Computed values

crystal & space group & system & experiment & functional & remark & result \\
\hline
Mo$_{3}$Zn$_{2}$C & P4$_{1}$32, cubic & - & - & r2SCAN & - & E$_{f}$ -0.07 eV atom⁻¹ \\
Lu$_{3}$Y$_{2}$Ge$_{3}$ & P6$_{3}$/mcm, hexagonal & - & - & r2SCAN & - & crystallographic density D$_{x}$ 8.01 g cm⁻³; E$_{hull}$ (compound itself excluded from the hull) 20 meV/atom; cohesive energy 4.98 eV atom⁻¹; electronic density of states at the Fermi level N(E$_{F}$) 0.45 per eV per atom \\
KLaTi$_{2}$O$_{6}$ & Amm2, orthorhombic & - & - & LAK & - & computed minimum direct band gap 3.115 eV \\
PdHg$_{2}$ & P4/mmm, tetragonal & - & - & r2SCAN & - & crystallographic density D$_{x}$ 12.61 g cm⁻³; E$_{hull}$ (compound itself excluded from the hull) -8 meV/atom; cohesive energy 1.86 eV atom⁻¹; electronic density of states at the Fermi level N(E$_{F}$) 0.39 per eV per atom \\
Mn$_{2}$FePt$_{4}$Ga & I4/mmm, tetragonal & transition: Néel & - & PBE force theorem, mean field & - & mean-field T_N from force-theorem exchange parameters 1027 K \\
rock-salt BaS & Fm-3m & +2% biaxial strain in the (001) plane, other dimensions held & - & GLLB-SC & doubtful & CBM effective mass 0.47 m_0 \\
Cs$_{3}$Au$_{3}$Sb$_{2}$ & R-3m, rhombohedral & - & - & PBE & - & E$_{f}$ -0.50 eV atom⁻¹ \\
LiCdI3 & P-3m1 & - & - & r2SCAN+rVV10 & - & crystallographic density D$_{x}$ 4.78 g cm⁻³; cohesive energy 2.37 eV atom⁻¹ \\
Si$_{4}$CN$_{4}$ & I-4, tetragonal & - & - & a learned potential, on a structure that the potential relaxed and DFT didn't & - & volume after relaxation with a machine-learning interatomic potential instead of DFT 10.35 Å3/atom; MLIP formation energy (MLIP-relaxed structure, no DFT relaxation) -0.946 eV atom⁻¹; MLIP energy above competing phases (MLIP-relaxed structure, no DFT relaxation) 107 meV/atom \\
Ca$_{2}$SnO$_{4}$ & Pbam, orthorhombic & - & band gap 5.05 eV & HSE06 & - & computed band gap 4.50 eV \\
Bi$_{3}$Se$_{4}$ & R-3m, rhombohedral & isolated sheet, 1 ML & - & PBE+D3(BJ) & - & cleavage energy 0.40 J/m2 \\
TlCrBr$_{3}$ & C2/c, monoclinic & - & - & r2SCAN & - & energy difference ΔE = E(AFM) − E(FM) with both states in the same structure -28.5 meV per magnetic atom; Δ(E$_{AFM}$ − E$_{FM}$) per +1% volumetric strain 1.12 meV per magnetic atom; volume change on going from antiparallel to parallel spin order 0.78 %; ratio of local moment magnitudes in the ferromagnetic state to those in the antiferromagnetic state 1.01; relative decrease in the AFM stabilization energy for a 1% volume expansion 3.9 %; stabilisation energy of antiparallel over parallel spin order on the same fixed structure 29 meV per magnetic atom \\
MgHfO3 & R32 & - & - & r2SCAN & doubtful & hole effective mass (harmonic mean over directions) 1.178 m_0 \\
RbLiHfF6 & F-43m & - & - & r2SCAN+rVV10 & - & E$_{f}$ -3.69 eV atom⁻¹ \\
Pt$_{3}$Ru on Ru(0001) at 250 °C and 100 Pa & - & - & - & RPBE & - & lowest exchange energy E$_{ex}$ with the second layer 0.90 eV; energy barrier for O + H 0.71 eV \\
CaGa2 & R-3m & - & - & PBEsol & - & crystallographic density D$_{x}$ 4.184 g cm⁻³; avg. NN distance r$_{NN}$ 2.781 Å; cell parameter a 3.723 Å; unit-cell edge length c 17.80 Å; average of the 3 shortest interatomic distances from the Ga site 2.631 Å \\
RbN$_{3}$ & C2/m, monoclinic & - & RbN3 (I4/mcm): formation enthalpy -0.29 kJ/mol & r2SCAN+rVV10 & - & E$_{f}$ -0.22 eV atom⁻¹ \\
15R-SiC & - & - & SiC (α, P63mc): thermal conductivity 490 W/(m K) (in the basal plane) & PBEsol & - & minimum optical phonon frequency ω$_{min}$ at the Γ point (imaginary modes negative) 161.4 cm-1; basal-plane (⊥ c) lattice thermal conductivity at T = 300 K 417.4 W m-1 K-1 \\
Ti2Fe2Ru2SnSb & R-3m & - & - & r2SCAN & - & highest magnetic moment on any atom 1.74 μB; saturation magnetisation μ_0M_s 0.00 T; magnitude of the spin polarisation P at the Fermi energy 0.0 %; E(lowest non-FM order) − E(FM) -43 meV per magnetic atom \\
TiAu$_{2}$Al & Fm-3m, cubic & - & - & PBEsol & without LO-TO splitting & highest-frequency Γ mode without LO–TO splitting 226 cm-1 \\
BaTi$_{6}$S$_{8}$ & P-6, hexagonal & - & - & r2SCAN & - & computed band gap 0.00 eV \\
negatively charged NV center in diamond with cap-site and back-site silicon at a strain of (+0.6%, +0.6%, 0%) & - & - & - & VASP (PBE) & - & axial zero-field splitting (ZFS) constant D 2079 MHz; rhombic fine-structure parameter E 329 MHz; C-13 Fermi contact constant A$_{FC}$ at C1 97.1 MHz; anisotropic component b of the hyperfine interaction with ¹³C at C1 27.6 MHz \\
PbF2 & Fm-3m & - & electronic permittivity 2.9 (fluorite, approximate value) & HSE06 & - & high-frequency dielectric constant 3.02; min. optical phonon freq. 88 cm-1; highest vibrational frequency 324 cm-1 \\
VTiCoSi$_{2}$ & I-4m2, tetragonal & - & - & PET-OMat-S (machine-learned potential) & - & minimum optical phonon frequency ω$_{min}$ at the Γ point (imaginary modes negative) -80.73 cm-1 \\
YSn$_{3}$As$_{4}$ & I4/mmm, tetragonal & - & - & r2SCAN & - & crystallographic density D$_{x}$ 6.35 g cm⁻³; cohesive energy 3.58 eV atom⁻¹; electronic density of states at the Fermi level N(E$_{F}$) 0.331 per eV per atom \\
WMoCSi & P3m1 & - & - & PET-MAD-S 1.6 (machine-learned potential) & - & isotropic shear modulus μ (Hill approximation) 138.1 GPa; Hill-averaged Young's modulus 352.0 GPa; single-crystal elastic constant C11 408.5 GPa; single-crystal elastic constant C12 134.0 GPa; single-crystal elastic constant C13 215.9 GPa; single-crystal elastic constant C33 401.1 GPa \\
SrBi3 & Pm-3m & - & - & PET-OMAD-S (machine-learned potential) & without LO-TO splitting & highest-frequency Γ mode without LO–TO splitting 117 cm-1 \\
V$_{2}$O$_{5}$ & Fdd2, orthorhombic & - & V2O5 (Pmmn): density 3.36 g/cm³ (293 K), cohesive energy 5.56 eV per atom & r2SCAN & - & crystallographic density D$_{x}$ 2.17 g cm⁻³; cohesive energy 5.79 eV atom⁻¹ \\
TiNb & Pm-3m, cubic & - & - & r2SCAN & - & average volume per atom 17.7 Å3/atom \\
trigonal Cs$_{3}$Bi$_{2}$Cl$_{9}$ & - & - & Cs3Bi2Cl9 (Pnma): density 3.848 g/cm³ (298 K) & r2SCAN & - & crystallographic density D$_{x}$ 3.88 g cm⁻³; E$_{hull}$ (compound itself excluded from the hull) -10 meV/atom; cohesive energy 3.03 eV atom⁻¹ \\
Li$_{2}$Si$_{2}$O$_{5}$ & Ccc2, orthorhombic & - & - & a switching path (energies and Berry phases in r2SCAN) & - & ideal polarisation reversal field 183.0 MV/cm \\
KLiTe & P4/nmm, tetragonal & - & - & r2SCAN+rVV10 & - & E$_{f}$ -1.26 eV atom⁻¹ \\